First-principles data

With DFT-r2SCAN, we obtain for LaMgAgGa (space group No. 216) a number of electrons in occupied 4s states per Ga atom of 1.3, a band center ε_4s − E$_{F}$ of occupied Ga states of -6.04 eV, a number of electrons in occupied 4p states per Ga atom of 2.5 and a band center ε_4p − E$_{F}$ of occupied Ga states of -1.83 eV.
With DFT-r2SCAN, we obtain for CaPd5Sb3 (space group Cmcm) a σ$_{abs}$/V for a small spherical nanoparticle in water at λ = 400–700 nm of 25 μm²/μm³ and a σ$_{abs}$/V for a small spherical nanoparticle in water at λ = 700–1350 nm of 5.3 μm²/μm³.
With DFT-r2SCAN, we obtain for CaRuCu (space group No. 74) an imaginary dielectric function ε$_{2}$ (interband only) at 0.5 eV of 13, an imaginary dielectric function ε$_{2}$ (interband only) at 0.75 eV of 21, an imaginary dielectric function ε$_{2}$ (interband only) at 1 eV of 24, an imaginary dielectric function ε$_{2}$ (interband only) at 1.25 eV of 33, an imaginary dielectric function ε$_{2}$ (interband only) at 1.5 eV of 30 and an imaginary dielectric function ε$_{2}$ (interband only) at 2 eV of 21.
Calculations on the interface between Hf$_{2}$Ni and Si(001) with DFT-r2SCAN yield an interface energy of -0.22 J m-2.
Calculations on BaMgIrO6 (space group P312) with DFT-r2SCAN yield a net spin moment of 0.00 μB per atom.
With r²SCAN+rVV10 with HSE06 band edges, we obtain for Nb(111) [Im$\bar{3}$m]/Na$_{2}$S(111) [Fm$\bar{3}$m] (remark: this method failed a lab check: a barrier's change between two metals on one substrate) an n-type Schottky barrier of 0.261 eV and a p-type Schottky barrier of 3.32 eV.
With DFT-r2SCAN, we obtain for CuAg6Au5 (space group Immm) an imaginary dielectric function ε$_{2}$ (interband only) at 3 eV of 6.6 and an imaginary dielectric function ε$_{2}$ (interband only) at 5 eV of 4.5.
With r²SCAN+rVV10, we obtain for C$_{2}$H$_{6}$NI$_{2}$ (space group No. 2) a main component V$_{zz}$ of the EFG tensor at N of -1.58 ×10²¹ V/m², a N quadrupolar asymmetry parameter η$_{Q}$ of 0.76, a N quadrupolar coupling magnitude of 0.779 MHz and a highest pure quadrupole resonance frequency of nitrogen of 0.733 MHz.
Calculations on PNH$_{2}$F$_{2}$ (space group No. 14) with r²SCAN+rVV10 shifted to the HSE06 gap yield a direct absorption edge (α = 1 μm⁻¹) of 5.84 eV, a calculated absorption edge offset above E$_{g}$ of 0.06 eV, a direct absorption edge (α = 10 μm⁻¹) of 5.92 eV, an optical absorption coefficient for vertical transitions at a wavelength of 589 nm of 0.00 per μm and a η$_{max}$ of an ideal 0.5 μm thick solar cell (direct transitions only) of 0.0 %.
Calculations on W$_{3}$MoTe$_{6}$Se$_{2}$ (space group No. 156) with r²SCAN+SOC (remark: The undoped crystal's own electrons and holes change the coefficient by 10 μV/K or more up to 10¹⁹ per cm³ at 300 K, up to 10¹⁹ at 600 K and up to 10²⁰ at 900 K, and the second set's often at heavier doping and lower temperature too. Those values, of which some even have their sign reversed, hang on the gap, and on giving electrons and holes the same relaxation time. r2SCAN usually makes a gap too narrow. HSE06 gives these bands a gap of 0.30 eV) yield a S$_{undoped}$(300 K) of -40 μV/K, a S$_{undoped}$(600 K) of -44 μV/K and a S$_{undoped}$(900 K) of -50 μV/K.
Calculations on CsRbCdF$_{4}$ (space group No. 107) with DFT-r2SCAN yield a calculated smallest direct gap of 5.65 eV.
With DFT-r2SCAN, we obtain for BaBi2F12 (space group P1) a Kurtz–Perry effective second-harmonic generation coefficient d$_{KP}$ of 1.06 pm/V, a largest second-harmonic generation d coefficient for all-parallel polarisations of 1.87 pm/V and a Miller's delta of 0.367 pm/V.